When CsZr2As2 [I4/mmm] is calculated with GGA-PBEsol, the cell volume V (10 atoms) is 310.6 Å³.

When BaRh2Zn [C2/m] is calculated with GGA-PBEsol (remark: doubtful: it relaxed to a cell whose proportions differ from the given one's by over 8%), the cell volume V is 183.3 Å³, the number of atoms in the cell is 8 and the volume per atom is 22.91 Å³.

When IrPtNi3Al5 [P4mm] is calculated with MACE-MPA-0 (machine-learned potential), the cell volume V (10 atoms) is 128.7 Å³.

When AgCuAl [C2/m] is calculated with EAM (force field) (remark: doubtful: it relaxed to a cell whose proportions differ from the given one's by over 8%), the cell volume V is 184.5 Å³, the number of formula units Z is 4 and the volume per atom is 15.37 Å³.

When LiLaS2 [R-3m] is calculated with r2SCAN+rVV10, the cell volume V (hexagonal axes) is 274.2 Å³ and the number of formula units Z is 3.

We ran GGA-PBEsol on KLi2InF6 [R-3] and found that its cell volume V (hexagonal axes) is 448.6 Å³ and its number of atoms in the cell is 30.

We ran SevenNet-l3i5 (machine-learned potential) on Na2OsO4 [P-62m] and found that its cell volume V (21 atoms) is 258.9 Å³.

When Ir2HgGa [Fm-3m] is calculated with LDA, the cell volume V (Z = 4) is 242.8 Å³.

We ran r²SCAN on LaPdAsF [P4/nmm] and found that its cell volume V (Z = 2) is 146.5 Å³.

We ran r2SCAN+D4 on Sb2S [P2_1/m] and found that its cell volume V (6 atoms) is 193.6 Å³ and its volume per atom is 32.27 Å³.

We ran r²SCAN on Fe4NiRh5 [P4/mmm] and found that its cell volume V is 132.5 Å³ and its number of formula units Z is 1.

When Gd3As2Bi [P-3m1] is calculated with HSE06, the cell volume V (Z = 1) is 165.6 Å³.

When La2InO2 [I4/mmm] is calculated with MACE-MPA-0 (machine-learned potential), the cell volume V (Z = 2) is 239.6 Å³ and the volume per atom is 23.96 Å³.

We ran r2SCAN+rVV10 on MnFeTe4 [P2/m] and found that its cell volume V is 152.6 Å³ and its number of atoms in the cell is 6.

We ran HSE06 on ordered Hf0.5Zr0.5Ag5 [I4/mmm] and found that its cell volume V is 443.1 Å³ and its number of atoms in the cell is 24.

When In3GaSbAs3 [Pmm2] is calculated with r²SCAN, the cell volume V is 229.1 Å³ and the number of formula units Z is 1.

We ran r2SCAN+U on Mg8VO9 [P-3m1] and found that its cell volume V (Z = 1) is 168.7 Å³.

We ran GGA-PBE on B1 ZnO and found that its cell volume V is 80.50 Å³ and its number of formula units Z is 4.

We ran r²SCAN on Lu2Ni2In [Cmmm] and found that its cell volume V (Z = 2) is 190.4 Å³.

When Hg8Ir8O27 [P-4m2] is calculated with r²SCAN, the cell volume V (43 atoms) is 528.5 Å³.

We ran PET-OMat-S (machine-learned potential) on CeMnGe [P4/nmm] and found that its cell volume V is 116.9 Å³ and its number of formula units Z is 2.

When Ta2N [P6_3/mmc] is calculated with GGA-PBE, the cell volume V (Z = 2) is 81.43 Å³ and the volume per atom is 13.57 Å³.

When TaC2 [P6/mmm] is calculated with HSEsol, the cell volume V (Z = 1) is 26.43 Å³ and the volume per atom is 8.811 Å³.

We ran BEEF-vdW on Ba3ZnAlSn2 [Imm2] and found that its cell volume V (Z = 2) is 510.6 Å³.

When Sr2PH [P3m1] is calculated with GGA-PBE, the cell volume V is 119.6 Å³ and the number of formula units Z is 1.

When C30H24N4 [P-1] is calculated with r2SCAN+rVV10, the cell volume V is 535.3 Å³, the number of atoms in the cell is 58 and the volume per atom is 9.230 Å³.

When ordered PbGe0.5Sn0.5 [R-3m] is calculated with HISS, the cell volume V (hexagonal axes) is 820.8 Å³ and the number of atoms in the cell is 24.

We ran r²SCAN on Ga2Al4P3As3 [Pmm2] and found that its cell volume V (12 atoms) is 259.5 Å³.

We ran r²SCAN on famatinite (Cu3SbS4) and found that its cell volume V (Z = 2) is 309.4 Å³ and its volume per atom is 19.34 Å³.

When Na2Zn3(SeO3)4 [C2/c] is calculated with r2SCAN+D4, the cell volume V is 1163 Å³ and the number of formula units Z is 4.

When MgAl [Fd-3m] is calculated with rSCAN, the cell volume V is 303.5 Å³ and the number of formula units Z is 8.

We ran SG4 on TaVPd [P4mm] and found that its cell volume V is 90.81 Å³ and its number of atoms in the cell is 6.